First-principles data

- Sc2Hf6Zr [C2/m]: r2SCAN imaginary part of the interband dielectric function at 3 eV 14, imaginary part of the interband dielectric function at 5 eV 7.1
- Mg1 Sn2 Y2 [P4/mbm, No. 127]: r2SCAN imaginary part of the interband dielectric function at 0.5 eV 26, imaginary part of the interband dielectric function at 0.75 eV 25, imaginary part of the interband dielectric function at 1 eV 18, imaginary part of the interband dielectric function at 1.25 eV 15, imaginary part of the interband dielectric function at 1.5 eV 15, imaginary part of the interband dielectric function at 2 eV 22
- Co1 Cu1 Hf2 Sn2 [P3m1, No. 156]: r2SCAN imaginary part of the interband dielectric function at 0.5 eV 1.4, imaginary part of the interband dielectric function at 0.75 eV 7.4, imaginary part of the interband dielectric function at 1 eV 31, imaginary part of the interband dielectric function at 1.25 eV 31, imaginary part of the interband dielectric function at 1.5 eV 22, imaginary part of the interband dielectric function at 2 eV 19
- In3 Ni1 Si2 Y3 [P-62m, No. 189]: r2SCAN imaginary part of the interband dielectric function at 0.5 eV 20, imaginary part of the interband dielectric function at 0.75 eV 10, imaginary part of the interband dielectric function at 1 eV 18, imaginary part of the interband dielectric function at 1.25 eV 24, imaginary part of the interband dielectric function at 1.5 eV 27, imaginary part of the interband dielectric function at 2 eV 19
- Mn1 Pt2 Zr1 [I4/mmm, No. 139]: r2SCAN imaginary part of the interband dielectric function at 0.5 eV 55, imaginary part of the interband dielectric function at 0.75 eV 34, imaginary part of the interband dielectric function at 1 eV 44, imaginary part of the interband dielectric function at 1.25 eV 42, imaginary part of the interband dielectric function at 1.5 eV 41, imaginary part of the interband dielectric function at 2 eV 22
- Ga3 Rh4 Sn1 [I4/mmm, No. 139]: r2SCAN imaginary part of the interband dielectric function at 0.5 eV 20, imaginary part of the interband dielectric function at 0.75 eV 13, imaginary part of the interband dielectric function at 1 eV 15, imaginary part of the interband dielectric function at 1.25 eV 17, imaginary part of the interband dielectric function at 1.5 eV 16, imaginary part of the interband dielectric function at 2 eV 15
- Co3 Ti2 V1 [P4/mmm, No. 123]: r2SCAN imaginary part of the interband dielectric function at 0.5 eV 48, imaginary part of the interband dielectric function at 0.75 eV 24, imaginary part of the interband dielectric function at 1 eV 16, imaginary part of the interband dielectric function at 1.25 eV 17, imaginary part of the interband dielectric function at 1.5 eV 20, imaginary part of the interband dielectric function at 2 eV 21
- Fr2YbF4 [I4/mmm]: r2SCAN imaginary part of the interband dielectric function at 3 eV 0.77, imaginary part of the interband dielectric function at 5 eV 0.08
- Ba1 Ni1 Sb2 [Cmcm, No. 63]: r²SCAN+rVV10 imaginary part of the interband dielectric function at 3 eV 9.5, imaginary part of the interband dielectric function at 5 eV 7.5
- Si1 Ta2 V3 [R-3m, No. 166]: r2SCAN imaginary part of the interband dielectric function at 3 eV 17, imaginary part of the interband dielectric function at 5 eV 13
- Co1 La3 Sr1 [Cmmm, No. 65]: r2SCAN imaginary part of the interband dielectric function at 3 eV 9.6, imaginary part of the interband dielectric function at 5 eV 2.6
- Au6 Pd1 Zn5 [Cmmm, No. 65]: r2SCAN imaginary part of the interband dielectric function at 0.5 eV 116, imaginary part of the interband dielectric function at 0.75 eV 63, imaginary part of the interband dielectric function at 1 eV 25, imaginary part of the interband dielectric function at 1.25 eV 12, imaginary part of the interband dielectric function at 1.5 eV 8.3, imaginary part of the interband dielectric function at 2 eV 8.7
- B1 Co3 Zr1 [Pm-3m, No. 221]: r2SCAN imaginary part of the interband dielectric function at 0.5 eV 34, imaginary part of the interband dielectric function at 0.75 eV 43, imaginary part of the interband dielectric function at 1 eV 29, imaginary part of the interband dielectric function at 1.25 eV 28, imaginary part of the interband dielectric function at 1.5 eV 26, imaginary part of the interband dielectric function at 2 eV 21
- Sb2 Sc1 V2 Zr1 [I4mm, No. 107]: r2SCAN imaginary part of the interband dielectric function at 0.5 eV 36, imaginary part of the interband dielectric function at 0.75 eV 29, imaginary part of the interband dielectric function at 1 eV 26, imaginary part of the interband dielectric function at 1.25 eV 24, imaginary part of the interband dielectric function at 1.5 eV 24, imaginary part of the interband dielectric function at 2 eV 18
- Cu1 Zn4 [I4/m, No. 87]: r2SCAN imaginary part of the interband dielectric function at 3 eV 7.2, imaginary part of the interband dielectric function at 5 eV 4.5
- Nb2Se3S [P3m1]: r²SCAN+rVV10 imaginary part of the interband dielectric function at 3 eV 9.3, imaginary part of the interband dielectric function at 5 eV 11
- Sc2Pt3Sn [P-3m1]: r2SCAN imaginary part of the interband dielectric function at 0.5 eV 106, imaginary part of the interband dielectric function at 0.75 eV 79, imaginary part of the interband dielectric function at 1 eV 50, imaginary part of the interband dielectric function at 1.25 eV 25, imaginary part of the interband dielectric function at 1.5 eV 12, imaginary part of the interband dielectric function at 2 eV 10
- SrAuAl [P-6m2]: r2SCAN imaginary part of the interband dielectric function at 0.5 eV 39, imaginary part of the interband dielectric function at 0.75 eV 32, imaginary part of the interband dielectric function at 1 eV 13, imaginary part of the interband dielectric function at 1.25 eV 18, imaginary part of the interband dielectric function at 1.5 eV 15, imaginary part of the interband dielectric function at 2 eV 8.2
- Ba1 La5 P6 [C2/m, No. 12]: r²SCAN+rVV10 imaginary part of the interband dielectric function at 3 eV 5.2, imaginary part of the interband dielectric function at 5 eV 6.8
- Ga3 Y4 Zn1 [P4/mmm, No. 123]: r2SCAN imaginary part of the interband dielectric function at 0.5 eV 11, imaginary part of the interband dielectric function at 0.75 eV 7.2, imaginary part of the interband dielectric function at 1 eV 18, imaginary part of the interband dielectric function at 1.25 eV 31, imaginary part of the interband dielectric function at 1.5 eV 40, imaginary part of the interband dielectric function at 2 eV 28
- Sr2TiIrO6 [Fm-3m]: r2SCAN imaginary part of the interband dielectric function at 0.5 eV 1.3, imaginary part of the interband dielectric function at 0.75 eV 0.30, imaginary part of the interband dielectric function at 1 eV 0.10, imaginary part of the interband dielectric function at 1.25 eV 0.04, imaginary part of the interband dielectric function at 1.5 eV 0.01, imaginary part of the interband dielectric function at 2 eV 0.02
- N3 O1 Y4 [Pm-3m, No. 221]: r2SCAN imaginary part of the interband dielectric function at 3 eV 2.4, imaginary part of the interband dielectric function at 5 eV 3.4
- Al6 Ga12 Pd1 [R-3, No. 148]: r2SCAN imaginary part of the interband dielectric function at 3 eV 14, imaginary part of the interband dielectric function at 5 eV 3.4
- Au4 Mo1 Pd5 [P4/mmm, No. 123]: r2SCAN imaginary part of the interband dielectric function at 0.5 eV 76, imaginary part of the interband dielectric function at 0.75 eV 71, imaginary part of the interband dielectric function at 1 eV 42, imaginary part of the interband dielectric function at 1.25 eV 34, imaginary part of the interband dielectric function at 1.5 eV 26, imaginary part of the interband dielectric function at 2 eV 19